Calculated properties

| compound | symmetry | theory | result |
|---|---|---|---|
| Ni4Ga4SiGe | C2/m, No. 12 | SOGGA | volume of the unit cell 263.1 Å³; number of formula units Z 2 |
| AgNiSn | P42/mmc, No. 131 | PET-OMat-S (machine-learned potential) | volume of the unit cell 111.9 Å³; number of formula units Z 2 |
| Hf4TaC5 | R-3m | SevenNet-l3i5 (machine-learned potential) | volume of the unit cell (hexagonal axes) 368.4 Å³; number of atoms in the cell 30; volume per atom 12.28 Å³ |
| La2NClI2 | P-4m2, No. 115 | PBEsol | volume of the unit cell (Z = 1) 169.3 Å³; volume per atom 28.21 Å³ |
| GeTi3O8 | R3m | PET-OMAD-S (machine-learned potential) | volume of the unit cell (hexagonal axes) 839.3 Å³; number of formula units Z 3 |
| GaV2O4 | I41/amd, No. 141 | r2SCAN+U | volume of the unit cell 294.0 Å³; number of atoms in the cell 28 |
| In2Al2AsSb3 | P3m1 | LAK | volume of the unit cell (8 atoms) 257.0 Å³; volume per atom 32.13 Å³ |
| PbHg4Te5 | Imm2, No. 44 | r2SCAN | volume of the unit cell (Z = 2) 754.9 Å³ |
| Ge2Si3C3 | Pm, No. 6 | r2SCAN+SOC | volume of the unit cell 104.1 Å³; number of atoms in the cell 8 |
| corundum-type Mg4Ta2O9 | P-3c1 | AM05 | volume of the unit cell 325.2 Å³; number of atoms in the cell 30; volume per atom 10.84 Å³ |
| NiIrCu2 | P4mm | r2SCAN | volume of the unit cell (4 atoms) 48.32 Å³; volume per atom 12.08 Å³ |
| LuCoSi | P4/nmm | HISS | volume of the unit cell 97.62 Å³; number of atoms in the cell 6 |
| Cu6TaNbTe8 | P-4m2 | r2SCAN+rVV10 | volume of the unit cell 411.2 Å³; number of atoms in the cell 16 |
| Na2TiWO6 | P-1 | HSE06 | volume of the unit cell (Z = 2) 245.8 Å³; volume per atom 12.29 Å³ |
| rhombohedral BaTiO3 | R3m | PET-MAD-S 1.6 (machine-learned potential) | volume of the unit cell (hexagonal axes, 15 atoms) 195.6 Å³ |
| K4Lu3SbSe8 | R-3m, No. 166 | r2SCAN+rVV10 | volume of the unit cell (hexagonal axes, 48 atoms) 1332 Å³ |